Computed values

When Sn vacancy in Sn2TeSe6 (space group C2/m) (in the growth that favours it most) is calculated with r²SCAN+rVV10 with HSE06 band edges, the formation energy ΔE<sub>f</sub> with the Fermi level at the center of the bandgap is 1.16 eV.
When Ba<sub>2</sub>Mn<sub>2</sub>O<sub>13</sub>PSi<sub>2</sub>Ti (space group P-1) is calculated with r²SCAN+U, the 24 component of the elastic stiffness tensor in Voigt notation is 1.8 GPa, the 25 component of the elastic stiffness tensor in Voigt notation is 1.8 GPa, the 26 component of the elastic stiffness tensor in Voigt notation is 0.9 GPa, the 34 component of the elastic stiffness tensor in Voigt notation is -5.3 GPa, the 35 component of the elastic stiffness tensor in Voigt notation is 2.4 GPa and the 36 component of the elastic stiffness tensor in Voigt notation is 1.3 GPa.
We ran PBEsol on GaLaSe<sub>2</sub> (space group P2<sub>1</sub>) (biaxially strained by +2% in the (001) plane) (remark: without LO-TO splitting) and found that its highest-frequency Γ mode without LO–TO splitting is 214 cm-1.
We ran r²SCAN+rVV10 on Br<sub>4</sub>GaIn (space group P2/c) and found that its energy above the ground-state hull is 0.0 meV atom⁻¹, its cohesive energy is 2.83 eV/atom and its calculated density is 4.21 g/cc.
When tetragonal zinc orthotitanate is calculated with r2SCAN, the main component V<sub>zz</sub> of the EFG tensor at Ti is -0.66 ×10²¹ V/m², the electric field gradient asymmetry η at the titanium nucleus is 0.07, the magnitude of the Ti quadrupole coupling constant is 3.93 MHz and the highest pure quadrupole resonance frequency of titanium is 0.842 MHz.
When CoIrNbSi<sub>2</sub> (space group I-4m2) is calculated with HSE06, the computed band-gap energy is 0.00 eV.
When Br<sub>3</sub>Ca<sub>2</sub>I (space group R-3m) is calculated with r²SCAN+rVV10, the electron DOS mass m<sub>de</sub> is 0.70 m₀, the CB effective density of states at room temperature is 1.5e+19 cm^-3, the energy difference between the first and second conduction bands is 0.17 eV, the effective mass of holes is 1.2 m₀, the m*<sub>DOS</sub>,h is 1.4 m₀ and the 300 K effective density of valence-band states N<sub>V</sub> is 4.1e+19 cm^-3.
We ran r2SCAN on AlIrRuZr (space group F-43m) and found that its mean Bader atomic volume of zirconium is 11.5 Å3, its mean Bader atomic volume of ruthenium is 19.9 Å3, its mean Bader atomic volume of iridium is 24.2 Å3 and its mean Bader atomic volume of aluminum is 6.3 Å3.
When amorphous Zr37La31Al25Si7 oxide is calculated with r²SCAN+rVV10 (remark: a learned potential made the glass; this method failed its lab check; its conductivities tend to be low), the 600 K thermal conductivity by the Allen-Feldman (AF) method is 0.977 W/m·K.
When Ba<sub>3</sub>Na<sub>2</sub>O<sub>8</sub>Pd<sub>4</sub> (space group Pm) is calculated with r2SCAN, the calculated density is 5.74 g/cc, the energy above the lowest-energy combination of other phases is 50 meV atom⁻¹ and the cohesive energy is 4.38 eV/atom.
We ran r²SCAN + spin-orbit coupling on Ba<sub>4</sub>CaTe<sub>5</sub> (space group R-3m) and found that its valence-band spin-splitting energy is 0.00 meV, its valence-band spin-splitting coefficient α is 0.00 eV Å, its energy separation of the spin-split conduction bands is 0.00 meV and its spin-splitting strength α in the conduction band is 0.00 eV Å.
We ran PBEsol on silica (space group C222<sub>1</sub>) (+3% strain applied along the [001] axis) and found that its computed band-gap energy is 5.51 eV. Experiment gives unstrained SiO2 (phase not stated) a band gap of 9.0 eV (indirect).
We ran r2SCAN on Hf6MnSe2 (space group P-62m) and found that its mean Mn spin moment together with the spin it induces in its surroundings is 2.03 Bohr magnetons.
We ran r2SCAN on Hf<sub>4</sub>Se (space group I-42d) and found that its mean Bader atomic volume of hafnium is 20.6 Å3 and its mean Bader atomic volume of selenium is 23.3 Å3.
When In<sub>2</sub>NiPd<sub>5</sub> (space group P4/mmm) (double counting: fixed, kelvin: 600) is calculated with PBEsol+DMFT at 600 K with a fixed double counting, the magnetic-ion contribution to the states at the poorer edge of the DMFT gap (0 if there is no gap or a wide band sets it) is 0.00 %.
When As<sub>4</sub>Ni<sub>2</sub>Pd<sub>2</sub>TiZr<sub>2</sub> (space group Pm) is calculated with HSE06 + spin-orbit coupling, the intrinsic S at room temperature (DOS scattering model) is 4 uV/K, the intrinsic S at T = 600 K (DOS scattering model) is 5 uV/K and the intrinsic S at T = 900 K (DOS scattering model) is 12 uV/K.